Simulation summary

(100) Sr5Cu2O8 surface in I4/mmm, #139, Sr2O2-terminated, with Sr2O2 beneath, from the bulk band edges by HSE06 => surface IP 4.4 eV
(010) CdCr3S4 surface in Pmn21, #31 by r²SCAN => surface IP 4.6 eV
(10-14) ordered Sr0.5Ca0.5O surface in R-3m, #166, SrCaO2-terminated, with SrCaO2 beneath, from the bulk band edges by HSE06 => surface IP 4.7 eV
(111) RuIn3 surface in P42/mnm, #136, In-terminated, with 2 In beneath, from the bulk band edges by HSE06 => surface IP 4.4 eV